gold (100)/indium antimonide (100) stack / r²SCAN+rVV10 with HSE06 band edges (remark: this method failed a lab check: a barrier's change between two metals on one substrate) / Schottky barrier to the conduction band: 0.02 eV / Schottky barrier to the valence band: 0.07 eV; vs expt.: Au on InSb: Schottky barrier for electrons = 0.17 eV, Schottky barrier for holes = 0 eV (interface Fermi level relative to valence-band maximum)
nickel diantimonide (110)/VFeSb (110) stack / r²SCAN+rVV10 with HSE06 band edges (remark: this method failed a lab check: a barrier's change between two metals on one substrate) / Schottky barrier to the conduction band: 0.63 eV / Schottky barrier to the valence band: 0.82 eV
scandium monoselenide (100)/aluminum phosphide (100) stack / r²SCAN+rVV10 with HSE06 band edges (remark: this method failed a lab check: a barrier's change between two metals on one substrate) / Schottky barrier to the conduction band: 0.44 eV / Schottky barrier to the valence band: 1.83 eV
GdSi on GaAs(110) / r²SCAN with HSE06 band edges (remark: this method failed a lab check: a barrier's change between two contacts on one III–V crystal; this method failed a lab check: a barrier's change between two nitrides or other such compounds on Si or Ge; 4f levels left out) / Schottky barrier to the conduction band: 0.33 eV / Schottky barrier to the valence band: 0.90 eV
InAlAs2 (110) covered by Sc3Si5 / r²SCAN with HSE06 band edges (remark: this method failed a lab check: a barrier's change between two contacts on one III–V crystal; this method failed a lab check: a barrier's change between two nitrides or other such compounds on Si or Ge) / Schottky barrier to the conduction band: 0.31 eV / Schottky barrier to the valence band: 1.05 eV
P-6m2 NbN(10-10) on Pnma SrZrO3(101), fit 3 / r²SCAN+rVV10 with HSE06 band edges (remark: this method failed a lab check: a barrier's change between two metals on one substrate) / Schottky barrier to the conduction band: 2.59 eV / Schottky barrier to the valence band: 2.72 eV
palladium silicide (11-21)/zinc telluride (110) stack / r²SCAN+rVV10 with HSE06 band edges (remark: this method failed a lab check: a barrier's change between two metals on one substrate) / Schottky barrier to the conduction band: 1.23 eV / Schottky barrier to the valence band: 0.802 eV
Ti2InN (10-10)/magnesium fluoride (100) stack / r²SCAN+rVV10 with HSE06 band edges (remark: this method failed a lab check: a barrier's change between two metals on one substrate) / Schottky barrier to the conduction band: 2.13 eV / Schottky barrier to the valence band: 7.51 eV